Compound & Space group & System & Theory & Remark & Result & measured \\
\hline
CsGeO$_{6}$I & P312 & - & r2SCAN & - & mean atomic volume 16.8 Å³ per atom & - \\
C$_{6}$H$_{15}$N$_{3}$O$_{7}$ & P2$_{1}$ & at 0.5 gigapascals & rVV10 & - & calculated energy band gap 3.57 eV & - \\
RhBr$_{3}$ & C2/m & - & r2SCAN + SOC & The undoped crystal's own electrons and holes change the coefficient by 10 μV/K or more up to 10¹⁸ per cm³ at 900 K, and the second set's often at heavier doping and lower temperature too. Those values hang on the gap, and on giving electrons and holes the same relaxation time. r2SCAN usually makes a gap too narrow. HSE06 gives these bands a gap of 2.49 eV & intrinsic Seebeck coefficient at 900 K -208 uV/K & - \\
B1 RbI & - & - & optB88-vdW & - & bulk modulus B 12 GPa & bulk modulus 10.532 GPa (isothermal) \\
ScMgPd$_{6}$ & P4/mmm & - & r2SCAN & - & bulk modulus B 150 GPa & - \\
Na$_{2}$MnNpSe$_{4}$ & P2/m & - & r2SCAN & - & EFG V$_{zz}$ (Mn) -0.70 ×10²¹ V/m²; Mn-site field-gradient asymmetry parameter 0.85; magnitude of the Mn quadrupole coupling constant 5.61 MHz; max. NQR freq. (Mn) 1.52 MHz & - \\
Ca2LaZn & P4mm & - & r2SCAN & - & Drude plasma energy ħΩ_p 1.73 eV; Fermi velocity v$_{F}$ (rms) 2.51 ×10⁵ m/s; ρ$_{0}$ × λ 45.1 ×10⁻¹⁶ Ω m²; min. plasma freq. 0.52 eV; max. plasma freq. 2.08 eV; product of bulk resistivity and mean free path (ρ$_{0λ}$) along the optimal axis 31.6 ×10⁻¹⁶ Ω m² & - \\
RbNaLiTlF$_{6}$ & P2$_{1}$ & - & derived from HSE06, and from the study of self-trapping (r2SCAN, with the carrier's self-interaction removed), with any spin-orbit correction & - & calculated electron polaron level relative to the valence band maximum, with any spin-orbit correction to E$_{g}$ 2.26 eV & - \\
ScMg3Pd3 & R3m & - & r2SCAN & - & free-carrier plasma energy without interband screening 4.31 eV; smallest eigenvalue of the unscreened plasma frequency tensor 4.22 eV; energy of the lowest-lying plasmon 9.18 eV; plasmonic quality factor −ε$_{1}$/ε$_{2}$ at 633 nm 1.1; total solar absorptance of an opaque surface 32 %; visible light transmittance of a 10 nm film 36 % & - \\
Mg$_{2}$Co$_{2}$AgZn$_{5}$ & P4/mbm & neutral zinc vacancy (VZn), Zn-rich growth conditions, 2c site at fractional coordinates (0, 0.5, 0.5) & r2SCAN & ends as Co on Zn's site beside a vacancy of Co & defect formation energy without geometry optimisation 1.44 eV; variation of the total magnetic moment 1.3 μ_B & - \\
ScIrAu$_{2}$ & P4/mmm & - & r2SCAN & - & scandium 3d density of states at the Fermi energy per eV per scandium atom 0.081; iridium 5d density of states at the Fermi energy per eV per iridium atom 0.084; gold 5d density of states at the Fermi energy per eV per gold atom 0.062 & - \\
RhTe$_{6}$Cl$_{3}$ & R$\bar{3}$c & - & r2SCAN+rVV10 & - & rigidity modulus 7.9 GPa; E-modulus 21.5 GPa; Poisson's ratio σ 0.35; theoretical density 5.58 g cm⁻³; K 24.3 GPa; A^U 8.9 & - \\
RbCuPuS3 & Cmcm & - & r2SCAN+rVV10 & - & conduction-band density-of-states effective mass 6.5 m_0; effective density of states at the conduction band edge at 300 K 4.2e+20 cm⁻³; energy difference from the first conduction band to the next with the same spin 0.00 eV; opposite-spin CB edge relative to the overall CB minimum 1.31 eV; hole mass 2.4 m_0; effective hole mass for density of states calculations 2.4 m_0 & - \\
Hg$_{3}$Cd$_{4}$Te$_{6}$I$_{2}$ (01$\bar{1}$1) & P3m1 & - & r2SCAN+rVV10 & - & surface energy 0.28 J m⁻² & - \\
CaGe$_{2}$O$_{5}$ & Pbam & - & r2SCAN & - & average electron effective mass 0.34 m_0 & - \\
Pd$_{3}$Be & Cmcm & - & r2SCAN & - & formation enthalpy -0.38 eV per atom & - \\